Computed values

formula	symmetry	functional	result
LaBi3O2S4	Pmma	DFT (PBE)	unit cell volume (Z = 2) 460.2 Å³
Ba2Zr3O8	C2/m	DFT (r2SCAN)	volume of the unit cell (Z = 2) 432.9 Å³
Nb2CrPt9	P4/mmm	DFT (r2SCAN)	cell volume V (Z = 1) 185.8 Å³; volume per atom 15.48 Å³
InCl	I4/mmm	DFT (LDA)	cell volume V (8 atoms) 240.2 Å³
Si2Se3O	C2	DFT (r2SCAN)	volume of the unit cell 285.9 Å³; number of atoms in the cell 12
InAl3P3Bi	P3m1	r²SCAN+D3(BJ)	unit cell volume 192.3 Å³; number of atoms in the cell 8
W2Mo4RuIr	Pmmm	DFT (r2SCAN)	unit cell volume (Z = 1) 122.8 Å³
Hf2MnIr2NiAl2	P-4m2	SevenNet-0 (machine-learned potential)	volume of the unit cell (8 atoms) 119.9 Å³
Sr(N3)2	Fddd	hybrid DFT (HSE06)	unit-cell volume (56 atoms) 853.4 Å³; volume per atom 15.24 Å³
Hf4TiVN4	Cm	hybrid DFT (HSE06)	unit-cell volume (Z = 2) 253.8 Å³
In6Sn5	I4/mmm	DFT (r2SCAN)	unit cell volume 587.0 Å³; number of formula units Z 2
Si2BON3	R-3c	DFT (r2SCAN)	cell volume (hexagonal axes) 502.7 Å³; number of formula units Z 6; volume per atom 11.97 Å³